Simulation summary

Formula; Space group; Method; Result
Ru2HfGe; Fm-3m; r²SCAN; volume of the unit cell (Z = 4) 239.5 Å³
AuVO3; Pbcm; r²SCAN; volume of the unit cell (Z = 4) 327.2 Å³
SrRu2O6; P-31m; r²SCAN; volume of the unit cell (9 atoms) 123.8 Å³
nitrogen (N); C2/c, #15; rVV10; "volume of the unit cell 159.1 Å³; number of atoms in the cell 8"
BeSiO3; Ibam; HSE; "volume of the unit cell 424.4 Å³; number of atoms in the cell 40; volume per atom 10.61 Å³"
alpha-BiBO; C2, #5; r²SCAN+D4; "volume of the unit cell (20 atoms) 220.2 Å³; volume per atom 11.01 Å³"
Ca₃BaCs₄F₁₂; Im3̄m, #229; r²SCAN; "volume of the unit cell 806.4 Å³; number of formula units Z 2"
YLuNi2In4; Amm2; HSE; volume of the unit cell (Z = 2) 325.5 Å³